* Cs7Au5O2 (Immm): hybrid DFT (HSE06) optical dielectric constant 4.15, index of refraction 2.04, birefringence 0.053, reflectance in the transparent region below the gap 0.117, αel 61.4 Å³ per formula unit
* LuAlO3 (Cmcm): DFT (r2SCAN) mh* (∥ c) 0.90 m0, hole effective mass along [010] 1.5 m0, hole effective mass along [100] 1.6 m0
* CoK2I4 (P21/m): r²SCAN+U+rVV10 Vzz at the Co nucleus 1.08 ×10²¹ V/m², (Vxx − Vyy)/Vzz at the Co site 0.30, magnitude of the Co quadrupole coupling constant 11.0 MHz, Co NQR frequency ν_NQR (highest line) 2.33 MHz
* BeCu2SiTe4 (I-42m): an optimally tuned hybrid (PBE-based) SR exact-exchange weight from optimal tuning 31.0 %, WF spread Ω for the orbital used to tune the hybrid 3.09 Å²
* Sn2Ga2Au7Ag (I4/mmm): DFT (r2SCAN) Vzz at the Ga nucleus -11.3 ×10²¹ V/m², (Vxx − Vyy)/Vzz at the Ga site 0.00, magnitude of the Ga quadrupole coupling constant 46.8 MHz, Ga NQR frequency ν_NQR (highest line) 23.4 MHz
* In2Cu4La3 (C2/m): DFT (r2SCAN) calculated band-gap energy 0.0 eV
* half-Heusler BiNiY (F-43m): hybrid DFT (HSE06) calculated minimum direct band gap 1.19 eV
* ZnCoTiSc (F-43m): r²SCAN, at 300 K with vibrations vibrationally corrected r²SCAN volume at room temperature 15.91 Å3/atom
* K3Ho3NpS8 (R-3m): r²SCAN+rVV10 shifted to the HSE06 gap long-wavelength refractive index 2.09, optical dielectric constant 4.36, n(589 nm) 2.17, optical anisotropy Δn in the long-wavelength limit 0.141, Δn(589 nm) 0.172, Abbe number 19
* Zn3PdY3Si2 (P-62m): DFT (r2SCAN) occupation n_3p per Si atom 3.5, band center ε_3p − EF of occupied Si states -2.50 eV
* Mg2GeSiN4 (Pmn21): DFT (r2SCAN) calculated band gap of the nonpolar reference structure 1.56 eV
* Ag2CuAlSe4 (I-4): DFT (r2SCAN) calculated band-gap energy 0.0 eV
* BiSnPd5 (P4/mmm): DFT (r2SCAN) palladium 4d density of states at the Fermi energy per eV per palladium atom 0.20, tin 5s density of states at the Fermi energy per eV per tin atom 0.052, tin 5p density of states at the Fermi energy per eV per tin atom 0.40, bismuth 6s density of states at the Fermi energy per eV per bismuth atom 0.090, bismuth 6p density of states at the Fermi energy per eV per bismuth atom 0.24
* α-dimagnesium tricarbide: hybrid DFT (HSE06) average volume per atom 13 Å3/atom
* GaCsTe2 (I-42d): DFT (r2SCAN) magnetic moment per atom 0.0 μB per atom
* amorphous SrTiO3, interstitial O, mean over sites, Fermi level at the valence band's top, against O2 molecules: DFT (r2SCAN) (remark: the same calculation in HSE06 failed its lab check; a learned potential made the glass) formation energy for q = +1 -0.22 eV, formation energy for q = 0 0.30 eV, formation energy for q = -1 1.80 eV, formation energy for q = -2 2.67 eV